First-principles data

| compound | space group | theory | remark | result |
|---|---|---|---|---|
| Ti(0001) (P63/mmc)/K2Te(111) (Fm-3m) | - | r²SCAN+rVV10 with HSE06 band edges | this method failed a lab check: a barrier's change between two metals on one substrate | Schottky barrier height for electrons -0.131 eV; Schottky barrier height for holes 2.91 eV |
| orthorhombic SrAg3Au | Cmcm | r2SCAN meta-GGA | - | PDOS(EF) of strontium 4d orbitals per eV per atom of Sr 0.58; PDOS(EF) of silver 4d orbitals per eV per atom of Ag 0.051; PDOS(EF) of gold 5d orbitals per eV per atom of Au 0.059 |